Calculated properties

compound, symmetry, system, method, remark, energy relative to the FM-initialized state [meV per Mn atom]
Mg2MnCl6, #12, "AFM, alternating (001) planes", DFT-LDA, doubtful: it includes the strain energy of another functional's geometry, -0.65